First-principles data

Compound  Space group  System  Theory  Entropy at 298.15 K [J/(mol K)]  experimental value
MgSiO3 ilmenite  -  at a pressure of 6 GPa  DFT (PBEsol)  51.90  MgSiO3 (akimotoite, R-3) at ambient pressure: standard entropy 54.013 J/(mol K) (298 K)
rhombohedral CdGeN2  R3m, No. 160  -  PET-OMAD-S (machine-learned potential)  90.20  -
tetragonal Y2ScInN4  P4mm, No. 99  -  DFT (PBEsol)  171.84  -
AlB2-type NbB2  P6/mmm, No. 191  at a pressure of 4 GPa  PET-OMAD-S (machine-learned potential)  39.81  NbB2 (P6/mmm) at ambient pressure: standard entropy 37.7 J/(mol K) (298 K)
rhombohedral AlF3  -  -  DFT (PBEsol)  68.52  standard entropy 66.4 J/(mol K) (hexagonal, 298 K)
rhombohedral Ca2PI  R-3m, No. 166  -  PET-OMAD-S (machine-learned potential)  147.68  -
hcp Os  -  at a pressure of 6 GPa  DFT (PBE)  32.15  Os (hcp, P63/mmc) at ambient pressure: standard entropy 32.6 J/(mol K) (298 K)
trigonal CaMg2Bi2  P-3m1, No. 164  -  DFT (PBEsol)  201.15  -